First-principles data

Crystal	Symmetry	System	Theory	Result
Ag₂Cu(SeO₃)₂	C2/m, #12	-	r²SCAN+U+rVV10	net spin moment 0.09 μB per atom
La₃Pd₄Sn₇	C2/m, #12	-	DFT (r2SCAN)	stiffness matrix element C11 139 GPa; stiffness matrix element C12 56.0 GPa; stiffness matrix element C13 60.6 GPa; stiffness matrix element C22 132 GPa; stiffness matrix element C23 69.6 GPa; stiffness matrix element C33 108 GPa
Sc₆WO₁₂	R-3, #148	valence-band holes	HSE06+SOC	peak thermoelectric power factor per relaxation time at 300 K 14 ×10¹⁰ W/(m K² s); peak thermoelectric power factor per relaxation time at 600 K 23 ×10¹⁰ W/(m K² s); peak thermoelectric power factor per relaxation time at 900 K 26 ×10¹⁰ W/(m K² s)
Co₂Zn	I4/mmm, #139	-	r²SCAN+SOC	orbital magnetic moment of cobalt with spins along the a axis 0.070 Bohr magnetons
CaCrIrO6	P-31c	-	DFT (r2SCAN)	electron DOS mass m_de 4.8 m_e; N_c at 300 K 2.6e+20 cm⁻³; spacing of the two lowest conduction bands in the spin channel of the CBM 0.00 eV; hole mass 4.4 m_e; hole DOS effective mass 8.6 m_e; VB effective density of states at 300 K 6.4e+20 cm⁻³
Cu₂ZnSiSe₂S₂	C2, #5	fluorine dopant on a selenium site, in the growth environment that most promotes this defect	r²SCAN with HSE06 band edges	E_form (E_F at midgap) 1.73 eV
MnCmTeO₆	C2/c, #15	-	r²SCAN+U	calculated bandgap 1.44 eV
Zr₂Ir₁₂Si₇	P-3, #147	-	DFT (r2SCAN)	bare Drude plasma energy 1.26 eV; lowest bare plasma energy over all polarisations 1.06 eV; lowest plasmon energy 23.38 eV; absorptance averaged over the solar spectrum in the opaque limit 46 %; luminous transmittance of a 10 nm thick film 18 %; width of the hyperbolic region 0.00 eV